Q: What does r2SCAN+rVV10 with HSE06 band edges give for Sr3P2O8(01-12) covered by magnesium sulfide (100)?
A: The valence band offset of MgS with respect to Sr3P2O8 is 2.75 eV and the conduction band offset of MgS with respect to Sr3P2O8 is -0.95 eV.

Task: estimate the DFT-HSE06 result for Y3AgAl3Si2 [P-62m].
Answer: frequency of the lowest Γ-point optical mode (negative values denote imaginary frequencies) 105.4 1/cm

Task: estimate the r2SCAN+rVV10 result for InSiSe3 [C2/m, no. 12].
Answer: bulk modulus divided by modulus of rigidity 2.52, speed of longitudinal sound waves 2.83 km s⁻¹, transverse speed of sound 1.44 km s⁻¹, Debye sound velocity v_D 1.62 km s⁻¹, Debye temperature (Θ_D) 164 K and κ_L,min 0.37 W/m-K

Q: What does DFT-r2SCAN give for BaPbGeO4 [P212121, no. 19]?
A: The electric field gradient (EFG) V_zz at barium nuclei is 11.6 ×10²¹ V/m², the electric field gradient asymmetry η at the barium nucleus is 0.11, the size of the Ba NMR quadrupolar coupling C_Q is 65.9 MHz, the highest Ba NQR frequency is 33.0 MHz, the electric field gradient (EFG) V_zz at lead nuclei is -32.4 ×10²¹ V/m² and the electric field gradient asymmetry η at the lead nucleus is 0.30.

Q: What does DFT-r2SCAN give for HfTi5C6 [C2/m]?
A: The Im ε_inter at ħω = 0.5 eV is 32, the Im ε_inter at ħω = 0.75 eV is 32, the Im ε_inter at ħω = 1 eV is 26, the Im ε_inter at ħω = 1.25 eV is 21, the Im ε_inter at ħω = 1.5 eV is 18 and the Im ε_inter at ħω = 2 eV is 17.

Q: What does PET-OMat-S (machine-learned potential) give for CdHg2ZnTe4 [P-4m2] (-2% biaxial strain in the (110) plane)?
A: The mean atomic volume is 34 Å³/atom.

Q: What does DFT-r2SCAN give for a (101) slab of Li2SrGeS4 [I-42m, no. 121] (a half-occupied layer of Sr termination above S)?
A: The surface energy σ is 0.6 J/m^2.

Task: estimate the r2SCAN with HSE06 band edges result for O vacancy in BaLu2O4 [Pnma] (site 4c at 0.07 0.25 0.57, in the growth that favours it most) (remark: further charges may be stable).
Answer: defect formation enthalpy with the Fermi energy at midgap -0.99 eV